Q: What does r2SCAN give for TiZnAu [No. 107]?
A: The electronic DOS in a window of about ±0.2 eV centered on the Fermi energy is 0.498 states/eV per atom, the Fermi-surface average of v_F is 5.666 10⁵ m/s, the degree of spin polarisation around E_F is 3.73 % and the maximum local spin moment is 0.771 μB.

Task: estimate the HSE06 result for Cu4Hg2SnGeS8 [No. 38] (remark: doubtful: it includes the strain energy of another functional's geometry).
Answer: energy relative to the composition-weighted average of Cu2HgSnS4 and Cu2HgGeS4 in their I-42m forms 4.189 meV/atom

Q: What does r2SCAN+rVV10 give for C11H10ClNO3 [P21]?
A: The avg. Bader charge (C) is 0.32 e, the avg. Bader charge (H) is 0.18 e, the avg. Bader charge (O) is -1.25 e, the avg. Bader charge (N) is -1.35 e and the avg. Bader charge (Cl) is -0.25 e.

Task: estimate the HSE06 result for a pair made of strontium at the hafnium position and interstitial fluorine in monoclinic HfO2 [No. 14] (remark: Sr_Hf–F_i can rearrange into a lower defect).
Answer: spin magnetic moment in the -3 charge state 0 μB

Task: estimate the HSE06+BSE result for Lu6WO12 [R-3] (remark: doubtful).
Answer: electron–hole binding energy of the lowest direct excitonic state 0.725 eV, excitation energy of the lowest-lying bright excitonic state 3.938 eV and BSE refractive index at 589 nm 2.185

Q: What does r2SCAN give for Ba2V2Te2O11 [P21/m]?
A: The elastic modulus c44 is 26.5 GPa, the elastic modulus c55 is 20.6 GPa, the elastic modulus c66 is 16.0 GPa, the elastic modulus c15 is -6.0 GPa, the elastic modulus c25 is 7.8 GPa and the elastic modulus c35 is 5.8 GPa.

Task: estimate the r2SCAN result for Li4Sr3Ge2N6 [No. 12] (at 600 K).
Answer: a-axis phonon thermal conductivity κ_ph 1.6 W/(m·K), b-direction phonon thermal conductivity k_ph 1.3 W/(m·K) and κ_L along c 1.6 W/(m·K)

Q: What does r2SCAN+rVV10 give for K3Sc3HfTe8 [No. 166]?
A: The energy above the convex hull is 6 meV/atom, the cohesion energy is 4.19 eV atom⁻¹, the mass per unit volume is 4.81 g/cm^3 and the SOC-corrected formation energy is -1.370 eV atom⁻¹.

Task: estimate the RPA+ on r2SCAN's orbitals result for Hf_i migration in zinc blende ZnSe (2+ charge state) (remark: this method missed its lab check).
Answer: activation energy for 3D migration 0.65 eV

Task: estimate the r2SCAN result for Sc2Au4ZnSn [No. 166].
Answer: reflectance (λ = 450 nm) 49 %, reflectance (λ = 550 nm) 58 %, reflectance (λ = 633 nm) 66 % and reflectance (λ = 650 nm) 67 %

Task: estimate the r2SCAN result for PrPd2Si2 [I4/mmm].
Answer: colour parameter L* 75, CIE 1976 a* coordinate 1, b* 15 and C* 15

Task: estimate the r2SCAN+U shifted to the HSE06 gap result for Ba2TiMoO6 [I4/mmm].
Answer: index of refraction at 589 nm for light polarized perpendicular to the c-axis 2.86 and n_c(589 nm) 3.00